Simulation summary

Q: What does DFT-r2SCAN give for orthorhombic Zr₃NiCu₂ (Cmmm)?
A: The formation energy relative to the convex hull is 83 meV per atom, the cohesive energy is 5.10 eV/atom, the DOS at EF is 0.85 per eV per atom, the bare linear specific-heat coefficient γb is 12.00 mJ/(mol K²) and the theoretical density is 7.49 g/cm^3.

Q: What does PBEsol+DMFT give for rhombohedral V₄W (R3̄m) (at 4.5 GPa)?
A: The coefficient of the T-linear term in the electronic heat capacity is 21.195 mJ/(mol K²).

Task: estimate the a learned potential, harmonic, at constant volume, without any electrons' part, on a structure that the potential relaxed and DFT didn't result for InAlTe3 (Cc).
Answer: harmonic heat capacity at 298 K by a learned potential 118.0 J/(mol K)

Q: What does PBEsol+DMFT give for ZrMo2N (P4/nmm)?
A: The coefficient of the T-linear term in the electronic heat capacity is 5.344 mJ/(mol K²).

Q: What does DFT-r2SCAN give for LaCo2Ge2 (I4/mmm)?
A: The formation energy relative to the convex hull is 0.0 meV per atom, the cohesive energy is 4.77 eV/atom, the DOS at EF is 0.64 per eV per atom, the bare linear specific-heat coefficient γb is 7.55 mJ/(mol K²) and the theoretical density is 7.70 g/cm^3.

Task: estimate the a learned potential, harmonic, on a structure that the potential relaxed and DFT didn't result for tetragonal Al₂TeO₆ (P4₂/mnm).
Answer: upper-to-lower edge frequency ratio of the lowest phonon band gap (machine-learning potential, 1 if no gap) 1.01, MLIP zero-point energy E_ZPE 91.3 meV per atom and S_vib (298 K, MLIP) 105.3 J/(mol K)

Q: What does PBEsol+DMFT give for hexagonal LuCo₃CuC (P6/mmm) (on the lattice of LaCo3CuC)?
A: The coefficient of the T-linear term in the electronic heat capacity is 18.804 mJ/(mol K²).

Task: estimate the DFT-r2SCAN result for CaMgAuGa (Amm2).
Answer: formation energy relative to the convex hull 65 meV per atom, cohesive energy 3.09 eV/atom, DOS at EF 0.36 per eV per atom, bare linear specific-heat coefficient γb 3.36 mJ/(mol K²), theoretical density 6.40 g/cm^3 and formation enthalpy with spin-orbit coupling -0.598 eV/atom

Task: estimate the DFT-r2SCAN result for ZnGeAsP (I212121).
Answer: heat capacity at 50 K and constant volume 23.6 J/(mol K), heat capacity at 100 K and constant volume 52.4 J/(mol K), heat capacity at 200 K and constant volume 80.8 J/(mol K), heat capacity at 298 K and constant volume 90.4 J/(mol K), heat capacity at 600 K and constant volume 97.2 J/(mol K) and heat capacity at 1000 K and constant volume 98.8 J/(mol K)

Task: estimate the DFT-r2SCAN result for spinel MnCr₂S₄.
Answer: phonon contribution to the entropy (T = 50 K) 9.1 J/(mol K), phonon contribution to the entropy (T = 100 K) 39.9 J/(mol K), phonon contribution to the entropy (T = 200 K) 113.4 J/(mol K), phonon contribution to the entropy (T = 298 K) 170.8 J/(mol K), phonon contribution to the entropy (T = 600 K) 284.9 J/(mol K) and phonon contribution to the entropy (T = 1000 K) 372.4 J/(mol K)

Q: What does DFT-r2SCAN give for orthorhombic TiNbPd₄ (Pmmm)?
A: The formation energy relative to the convex hull is 26 meV per atom, the cohesive energy is 5.11 eV/atom, the DOS at EF is 0.67 per eV per atom, the bare linear specific-heat coefficient γb is 9.54 mJ/(mol K²) and the theoretical density is 10.21 g/cm^3.

Task: estimate the DFT-r2SCAN result for orthorhombic K₂Cu₃US₅ (Cmcm).
Answer: formation energy relative to the convex hull 0.0 meV per atom, cohesive energy 4.22 eV/atom, DOS at EF 0.30 per eV per atom, bare linear specific-heat coefficient γb 7.7 mJ/(mol K²), theoretical density 4.58 g/cm^3 and formation enthalpy with spin-orbit coupling -1.168 eV/atom